Computed values

Task: estimate the SCAN result for Cd2SeTe (space group P-4m2).
Answer: unit cell volume (4 atoms) 126.7 Å³